crystal; symmetry; system; functional; remark; magnetic moment per atom [μ_B/atom]; expt.
Cr2SnC; R3m; -; rMS-RPBEl; -; 1.08; -
Ti₆CuSb₂; P6̄2m, hexagonal; -; DFT-r2SCAN; -; 0.00; -
NASICON-type NaZr₂(PO₄)₃; -; -; r2SCAN+rVV10; -; 0.00; -
Rb2MoWCl12; R-3m; +1.5% biaxial strain in the (0001) plane; DFT-HSE06; -; 0.12; -
Zr₂ZnGa₃; R3̄m, rhombohedral; -; DFT-r2SCAN; -; 0.08; -
Fe₇Ni₅; Cmmm, orthorhombic; -; DFT-r2SCAN; -; 1.99; -
Fe5Ir4; I4/mmm; (110) surface, 11.0 Å film; DFT-PBEsol; -; 1.27; -
NbCoNiSi2; F222; -; LDA (VWN); -; 0.00; -
Ba₂NiGe₂; Pbcm, orthorhombic; -; DFT-r2SCAN; -; 0.00; -
Fe3Rh4Pt; Pmma; -; DFT-r2SCAN; -; 0.00; -
GdZn₃; Cmcm, orthorhombic; -; DFT-r2SCAN; -; 1.89; -
Zr₂TcCo; Fm3̄m, cubic; -; DFT-r2SCAN; -; 0.00; -
Ta4Si; Pbcm; -; DFT-r2SCAN; -; 0.00; -
La₂CoNiSi₄; Amm2, orthorhombic; -; DFT-r2SCAN; -; 0.00; -
VO₂; Fmm2, orthorhombic; lattice fixed to that of TaO₂; DFT (LDA); -; 0.13; -
Ti₄NbCo; P4/mmm, tetragonal; -; HSEsol; -; 0.10; -
Fe₅O₈; C2/m, monoclinic; -; r2SCAN+U; -; 0.31; -
δ-AuSn; P63/mmc; -; DFT-r2SCAN; -; 0.00; -
TaMoS₄; Pm, monoclinic; -; r2SCAN+rVV10; -; 0.00; -
K₂PdC₂; P3̄m1, trigonal; -; DFT-r2SCAN; -; 0.00; -
Y4Pt3Ga; Pmm2; -; DFT-r2SCAN; -; 0.00; -
orthorhombic LuFeO3; Pnma; -; PBE+D3; in its own antiferromagnetic order; 0.00; saturation moment per atom = 0.0108 μB (orthoferrite, in a saturating field, weak ferromagnetic moment of canted antiferromagnet)
HfSnNb₂(PO₄)₆; R3, rhombohedral; -; r2SCANh; -; 0.00; -
TiV₂Ir; P4₂/mmc, tetragonal; -; DFT-r2SCAN; -; 0.00; -